Computed values

tetragonal Ag2CdGeTe4 (No. 121)
functional: r²SCAN
volume of the conventional unit cell: 515.6 Å³
number of atoms in the cell: 16

monoclinic Ag3Br6I2Os (No. 12)
functional: r2SCAN+rVV10
volume of the conventional unit cell: 676.8 Å³
number of atoms in the cell: 24

NbCo2Ir (P4/mmm)
functional: r²SCAN
volume of the conventional unit cell: 52.16 Å³
number of formula units Z: 1

orthorhombic Si4TaTi (No. 22)
functional: PET-MAD-S 1.6 (machine-learned potential)
volume of the conventional unit cell: 338.3 Å³
number of formula units Z: 4